Computed values

When SrV₃(BO₃)₄ [P1, triclinic] is calculated with r2SCAN+U, the hole eff. mass (4° from [101̄]) is 3.7 m0, the hole eff. mass (4° from [101]) is 7.2 m0 and the hole effective mass mh* at 3° from the b* axis is 44 m0.
We ran r2SCAN meta-GGA on the cadmium palladium plutonium oxide Cd₂PdPuO₆ [C2/m, monoclinic] and found that its b-axis hole mass mh,b is 1.7 m0, its effective hole mass along a direction tilted 4° from the c axis is 4.2 m0 and its effective mass of holes at 4° to the bc-plane normal is 29 m0.
When the potassium praseodymium promethium selenide K₃Pr₂PmSe₆ [C2/m, monoclinic] is calculated with r2SCAN+rVV10, the b-axis hole mass mh,b is 0.55 m0, the mh* (∥ a) is 0.55 m0 and the effective hole mass along the ab-plane normal is 2.6 m0.
When the calcium iridium fluoride CaIrF₅ [C2/c, monoclinic] is calculated with r2SCAN meta-GGA, the hole mass parallel to the c-axis is 1.6 m0, the effective mass of holes normal to the (100) plane is 27 m0 and the b-axis hole mass mh,b is 42 m0.
We ran r2SCAN meta-GGA on Sr10(AsO4)6S [P-3] and found that its in-plane (ab) hole effective mass is 19 m0.
When the bismuth magnesium selenide Bi₂MgSe₄ [R3̄m, rhombohedral] is calculated with r2SCAN+rVV10, the in-plane (ab) hole effective mass is 0.61 m0 and the hole mass parallel to the c-axis is 0.44 m0.
We ran r2SCAN meta-GGA on GdGaO3 [Pnma] and found that its mh* (∥ a) is 4.2 m0, its hole mass parallel to the c-axis is 5.0 m0 and its b-axis hole mass mh,b is 5.8 m0.
When NpIBrF [R3m, rhombohedral] is calculated with r2SCAN+rVV10, the in-plane (ab) hole effective mass is 34 m0 and the hole mass parallel to the c-axis is 39 m0.
When CrCl3 [C2/m] is calculated with r2SCAN+U+rVV10, the mh at 4° to [100] is 3.0 m0, the b-axis hole mass mh,b is 3.6 m0 and the effective mass of holes at 4° to the ab-plane normal is 5.6 m0.
When EuBi₃O₄Cl₄ [Pmm2, orthorhombic] is calculated with r2SCAN+rVV10, the mh* (∥ a) is 1.0 m0, the b-axis hole mass mh,b is 1.2 m0 and the hole mass parallel to the c-axis is 35 m0.
When Mn₃Sn₃Te₂O₁₆ [Cm, monoclinic] is calculated with r2SCAN+U, the mh* (∥ a) is 1.8 m0 and the b-axis hole mass mh,b is 3.9 m0.
When C₈H₁₆HgN₆S₂ [C2/c, monoclinic] is calculated with r2SCAN+rVV10, the effective mass of holes at 12° to the ab-plane normal is 6.2 m0, the b-axis hole mass mh,b is 12 m0 and the mh at 12° to [100] is 29 m0.